Computed values

crystal, space group, case, theory, remark, result
PdAl, P213, +1.5% shear strain between [110] and [001], MACE-MPA-0 (machine-learned potential), -, E_strained − E_unstrained 0.631 meV/atom; shear stress τ 0.921 GPa
monoclinic Cu2GeS3, -, electrons in the conduction band, HSE06+SOC, -, peak thermoelectric power factor per relaxation time at room temperature for a thermopower magnitude of 100 μV/K or more 1.7 ×10¹⁰ W/(m K² s); peak thermoelectric power factor per relaxation time at 600 K for a thermopower magnitude of 100 μV/K or more 19 ×10¹⁰ W/(m K² s)
InGa4P3As2, R3m, at 1.5 GPa, HSE06, -, calculated minimum direct energy gap 1.669 eV
vacancy-ordered double perovskite Rb2PtCl6, Fm-3m, +0.5% biaxial strain in the (001) plane, PBEsol, without LO-TO splitting, highest phonon wavenumber at q = 0 (without LO–TO splitting) 338 cm-1
monoclinic C12H12S4, "P21/c, monoclinic", at a pressure of 4 GPa, r²SCAN+D3(BJ), without LO-TO splitting, highest phonon wavenumber at q = 0 (without LO–TO splitting) 3145 cm-1
V2Pt3Zn, P4/mmm, -, WC, -, electronic DOS in a window of about ±0.2 eV centered on the Fermi energy 0.619 states/eV per atom
tetragonal NaPdH2, "P4/mmm, tetragonal", -, r²SCAN, -, plasma energy ħω_p 5.91 eV; square root of the mean-square Fermi velocity 10.7 ×10⁵ m/s; electrical resistivity times electron MFP 15.6 ×10⁻¹⁶ Ω m²; lowest free-carrier plasma energy 3.77 eV; maximum Drude plasma frequency 6.73 eV; resistivity × MFP along the best axis 12.6 ×10⁻¹⁶ Ω m²
trigonal ordered Cd0.5Hg0.5S0.5Se0.5, "P3m1, trigonal", -0.8% (0001) biaxial strain, r²SCAN, -, lattice constant a 4.235 Å; c-axis lattice parameter 7.027 Å; density 6.451 g/cm³; mean nearest-neighbor separation 2.585 Å; minimum first-shell distance around S 2.562 Å; maximum distance from S to its first-shell neighbors 2.565 Å
tetragonal CsRb2PdCl5, "P4/mbm, tetragonal", -, r²SCAN+rVV10, -, EFG tensor eigenvalue Vzz for Cs -3.50 ×10²¹ V/m²; cesium electric field gradient (EFG) asymmetry parameter 0.00; Cs quadrupolar coupling constant CQ (absolute value) 0.291 MHz; highest NQR transition frequency for Cs 0.062 MHz; EFG tensor eigenvalue Vzz for Rb -4.58 ×10²¹ V/m²; rubidium electric field gradient (EFG) asymmetry parameter 0.00
rhombohedral CdAlSbS, "R3m, rhombohedral", -, r²SCAN+rVV10, -, specific heat cv at 298 K 0.311 J/(g K)
diamond cubic Si, "Fd-3m, cubic", Ni_{i} defect, HSE06, -, total magnetisation (charge state 0) 0 Bohr magnetons
monoclinic YPd2In2, "P21/m, monoclinic", -, r²SCAN, -, stiffness coefficient c44 40.7 GPa; stiffness coefficient c55 26.3 GPa; stiffness coefficient c66 32.7 GPa; stiffness coefficient c15 7.8 GPa; stiffness coefficient c25 4.6 GPa; stiffness coefficient c35 -1.8 GPa